Simulation summary

According to r²SCAN+D4, triclinic C₂H₄N₃S₂Br (space group #2) has a unit cell volume (Z = 2) of 333.6 Å³.
According to r²SCAN+rVV10, monoclinic Rb₂Ce₂US₆ (space group #12) has a unit cell volume (Z = 2) of 693.4 Å³.
According to r2SCAN, trigonal MgTi₂N (space group #164) has a volume of the unit cell of 116.8 Å³ and a number of atoms in the cell of 8.
According to PBEsol, Sr2FeNiO6 (space group Fm-3m) has a unit cell volume (40 atoms) of 430.4 Å³.
At the r2SCAN level, orthorhombic HfTi₂N (space group #36) shows a unit cell volume (16 atoms) of 237.8 Å³ and a volume per atom of 14.86 Å³.
According to r2SCAN, orthorhombic Sr₂CaPN (space group #46) has a unit cell volume of 482.2 Å³, a number of formula units Z of 4 and a volume per atom of 24.11 Å³.
According to r²SCAN+rVV10, rhombohedral KTl₂TmCl₆ (space group #148) has a volume of the unit cell (hexagonal axes) of 923.7 Å³ and a number of atoms in the cell of 30.
According to r2SCAN, orthorhombic InSi₆ (space group #65) has a volume of the unit cell (Z = 22) of 3252 Å³.
According to r²SCAN+rVV10, orthorhombic CsAgO₂ (space group #63) has a volume of the unit cell of 371.5 Å³ and a number of formula units Z of 4.
According to PBEsol, MnFeCoNi (space group I-4m2) has a volume of the conventional unit cell of 82.86 Å³, a number of formula units Z of 2 and a volume per atom of 10.36 Å³.
According to PBE, orthorhombic PrNiIn₄ (space group #63) has a unit cell volume of 555.1 Å³ and a number of formula units Z of 4.
At the PET-OMAD-S (machine-learned potential) level, AgAlTe2 (space group I-42d) shows a unit cell volume (Z = 4) of 480.2 Å³.
At the r²SCANh level, beta-Ga2Se3 (space group Cc) shows a volume of the conventional unit cell of 502.0 Å³ and a number of atoms in the cell of 20.
According to PET-OMAD-S (machine-learned potential), monoclinic Hg₂GeSiAs₄ (space group #5) has a volume of the unit cell of 391.5 Å³, a number of formula units Z of 2 and a volume per atom of 24.47 Å³.
At the PBEsol level, CaCdZnSe3 (space group Imm2) shows a unit cell volume of 336.1 Å³, a number of formula units Z of 2 and a volume per atom of 28.01 Å³.
According to PBEsol, monoclinic RuGe (space group #12) has a conventional cell volume of 240.5 Å³ and a number of atoms in the cell of 16.